## Zn₂Au₂La₃Si₄ (Immm)
r²SCAN results
elastic constant (C44): 68.8 GPa
elastic constant (C55): 58.8 GPa
elastic constant (C66): 52.3 GPa

## La2Ni2Rh (Immm)
r²SCAN results
volume: 19.6 Å³ per atom

## ZnCu₃Ba (P2₁/m)
r²SCAN results
permittivity at 633 nm (ε1): -8.7
permittivity at 633 nm (ε2): 13

## RbPaO3 (Pm-3m)
r2SCAN (on a learned potential's structures, which DFT didn't relax again where its forces were small, with any size correction from that potential's own relaxations) results
migration barrier for interstitial Cu along the easiest path: 1.56 eV